Compound & Space group & Method & Result \\
\hline
Ni$_2$B (dinickel boride) & I4/mcm & r2SCAN & volume of the unit cell (Z = 4) 102.7 Å³ \\
Au$_2$GaNi & P4/mmm & r2SCAN & unit-cell volume (Z = 1) 59.92 Å³ \\
Sr2AuGa & Amm2 & r2SCAN & volume of the unit cell (Z = 2) 243.1 Å³; volume per atom 30.39 Å³ \\
Rb & Im-3m & PBEsol & volume of the unit cell (2 atoms) 172.4 Å³ \\